[r²SCAN+rVV10 shifted to the HSE06 gap] Cs2PaI6 in No. 225: n(0) = 1.87, clamped-ion dielectric permittivity ε(∞) = 3.51, refractive index at a wavelength of 589 nm = 1.92, reciprocal dispersive power = 28, direct absorption edge (α = 1 μm⁻¹) = 4.14 eV, theoretical E_onset − Eg = 0.98 eV
[DFT (r2SCAN)] Tl3PoF in No. 221: longitudinal acoustic velocity (polycrystalline average) = 2.269 km s⁻¹, vt (polycrystal) = 1.186 km s⁻¹, Debye temperature (elastic) = 127.1 K
[r²SCAN+rVV10] cubic YZn(100)/orthorhombic SrSnO3(010) (remark: this method failed a lab check: work of separation): work of separation = 3.99 J/m^2
[r²SCAN+rVV10] (100)-oriented α-stannous selenide surface, Sn termination above Se: surface relaxation Δz of the outer Sn atoms (relative to the slab center, outward positive) = -0.04 angstrom
[hybrid DFT (HSE06)] BaSb2F8 in C2/m: theoretical Eg (direct) = 6.30 eV, theoretical Eg^SOC = 5.68 eV, theoretical lowest direct bandgap including spin-orbit interaction = 6.26 eV
[r²SCAN's bands fitted to HSE06's (with spin-orbit coupling)] Rb2CuTaTe4 in No. 70, temperature: 600, bands: hse06, carriers: electrons, doping: 19: HSE06+SOC band gap of the bands used = 1.96 eV
[hybrid DFT (HSE06)] monoclinic gallium sesquioxide, Ga-site Zr next to Ga-site Sn: Eb (Fermi level at the host's own trapped hole's level, isolated defects minus complex) = -0.41 eV, Eb (Fermi level in the middle of the gap, isolated defects minus complex) = -0.41 eV, Eb (Fermi level at the conduction band minimum, isolated defects minus complex) = -0.41 eV, Eb (neutral pair from neutral constituents, isolated defects minus complex) = -0.41 eV
[r²SCAN + SOC] Zr2CrAl3 in No. 194: MAE density = 0.45 MJ/m³, MAE = 0.30 meV per magnetic atom, magnetic anisotropy field HK = 4.4 T, magnetic hardness parameter = 2.89, theoretical maximum energy product = 14 kJ/m³, spin-only saturation magnetization μ₀M_s = 0.26 T
[r²SCAN+rVV10] tetragonal Sn(110)/cubic YP(100): work of separation = 0.770 J/m^2, closest atomic contact across the interface = 2.77 angstrom, work function of the film minus that of the substrate = 0.564 eV
[DFT (r2SCAN)] AuAgPb4 in No. 123: lowest zone-center optical phonon frequency (negative if imaginary) = 28.22 cm-1
[r²SCAN+rVV10] K2La2US6 in No. 12: average K Bader charge = 0.82 e, average La Bader charge = 1.92 e, average U Bader charge = 2.14 e, average S Bader charge = -1.27 e
[DFT (r2SCAN)] (110)-oriented Cr5B3 surface in No. 140, half a layer of Cr termination above Cr2B2: workfunction = 4.3 eV; vs experiment: Cr5B3 (I4/mcm): work function = 2.74 eV (298 K)
[r²SCAN+rVV10] CsLaCdS3 in Cmcm: energy above the convex hull = 6 meV atom⁻¹, E_coh = 4.32 eV atom⁻¹, calculated density = 4.36 g/cm3
[r²SCAN+rVV10] phosphorus(V) chloride in No. 12: distance between the nearest phosphorus and chlorine atoms = 1.96 angstrom, minimum Cl–Cl interatomic distance = 3.11 angstrom
[hybrid DFT (HSE06)] SrCeAgSe3 in Cmcm: theoretical Eg (direct) = 2.61 eV
[r²SCAN+rVV10] NaCaInBr6 in P-31c: CBM effective mass = 0.72 mₑ
[r²SCAN+rVV10 shifted to the HSE06 gap] C8H6BrN in No. 2: RI at 589 nm (vibration direction 22° from a) = 1.55, refractive index at 589 nm for light polarized at 25° to b = 1.90, RI at 589 nm (39° from the c axis) = 2.13
[DFT (r2SCAN)] La2PdSn in No. 38: unscreened Drude plasma energy = 2.11 eV, minimum unscreened plasma energy over polarizations = 1.27 eV, lowest plasmon excitation energy = 11.92 eV, localized surface plasmon resonance quality factor −ε1/ε2 at 633 nm = 0.01, solar absorptance αs (opaque) = 48 %, luminous transmittance of a 10 nm thick film = 33 %
[DFT (r2SCAN)] AgN3O4 in No. 61: energy above the convex hull = 257 meV atom⁻¹, E_coh = 3.54 eV atom⁻¹, calculated density = 3.61 g/cm3
[SevenNet-l3i5 (machine-learned potential)] SrMgZnSi2 in No. 119 (remark: without LO-TO splitting): highest optical phonon frequency at Γ = 336 cm-1
[r²SCAN+U] SrNiF6 in No. 166: CBM effective mass = 3.40 mₑ
[SCAN+rVV10] ordered Mo0.5W1.5Nb in No. 123: electronic density of states near the Fermi level (within about 0.2 eV) = 0.397 states/eV per atom
[DFT (r2SCAN)] Mg4MnPt5 in No. 123: theoretical Eg^SOC = 0.00 eV
[r²SCAN+rVV10] GeS3 in No. 1: volume per atom = 26 Å³/atom